Computed values

Calculations on Zr2VTaC2N2 (Pm) with DFT (PBE) (remark: another spin order may be lower) yield a magnetic moment per formula unit of 0.97 μB. Calculations on Fe2Ir4Ni3 (C2/m) with DFT-LDA (remark: not the ground state) yield a total spin moment of 4.22 μB/formula unit. With r2SCAN+rVV10, we obtain for Tc3O8Cl2 (C2/m) a net moment of 0.00 μB per formula unit. With r2SCAN meta-GGA, we obtain for ZnGaN2 (R-3m) a total spin moment per formula unit of 0.00 μB. With r2SCAN meta-GGA, we obtain for MnGe (manganese monogermanide) (P63/mmc) a net moment of 3.1 μB per formula unit. With r2SCAN+U+rVV10, we obtain for Mn2GeO5 (P-1) (remark: the magnetic order is undecided) a net moment per formula unit of 8.0 μB. Calculations on Li4Pb3Ni3Nb2O16 (P1) with r2SCAN+U yield a magnetic moment per formula unit of 0.00 μB. With r2SCAN+U, we obtain for W8AlY7O32 (Fmm2) (remark: the magnetic order is undecided) a net moment per formula unit of 8.00 μB. With r2SCAN meta-GGA, we obtain for Zr15N16 (P-1) a net magnetic moment per formula unit of 0.00 μB. With r2SCAN meta-GGA, we obtain for La2Ni (C2/m) (remark: the magnetic order is undecided) a magnetic moment of 0.42 μB/formula unit. With DFT (PBE), we obtain for RuFeP (Amm2) (remark: another spin order may be lower) a total magnetic moment of 2.10 μB per formula unit. With r2SCAN meta-GGA, we obtain for Ag3Sb (P63/mmc) a magnetic moment per formula unit of 0.00 μB. With r2SCAN meta-GGA, we obtain for ZrAlLaO5 (Pbam) a total spin moment per formula unit of 0.00 μB. With r2SCAN meta-GGA, we obtain for ZnCuO2 (P3m1) (remark: another spin order may be lower) a net magnetic moment of 0.99 μB/formula unit. With r2SCAN+rVV10, we obtain for Be2MgCaTe4 (I-4) a total magnetic moment of 0.00 μB/formula unit. Calculations on ScTiCu (Cmmm) with HSE06 hybrid DFT (remark: doubtful; another spin order may be lower) yield a magnetic moment of 0.91 μB/formula unit. With r2SCAN+rVV10, we obtain for SnMoHf2Te6S2 (P2/m) (remark: another spin order may be lower) a net moment per formula unit of 2.53 μB. With HSE06 hybrid DFT, we obtain for Bi4Sr9Ba3Br12 (C2) a magnetic moment per formula unit of 0.00 μB. Calculations on TiMoAl6 (Cmmm) with r2SCAN meta-GGA yield a magnetic moment per formula unit of 0.00 μB. Calculations on GaMnCs2S4 (Fddd) with r2SCAN+rVV10 yield a total magnetic moment of 0.00 μB/formula unit. Calculations on alpha-lead(II) orthovanadate (C2) with r2SCAN+rVV10 yield a net magnetic moment of 0.00 μB/formula unit. With r2SCAN meta-GGA, we obtain for LuGd3Ge4O14 (R-3m) (remark: the magnetic order is undecided) a total spin moment per formula unit of 7.00 μB. With r2SCAN+U, we obtain for PtNiRb2F6 (P4/mmm) a net magnetic moment of 0.00 μB/formula unit. With r2SCAN meta-GGA, we obtain for Ta2Zr2CoN6 (Pmmn) a net moment per formula unit of 0.00 μB.